First-principles data

* amorphous Si–N (45 at.% Si and 55 at.% N, 3.076 g/cc): r2SCAN+rVV10 (remark: a learned potential made the glass) pressure -2.2 GPa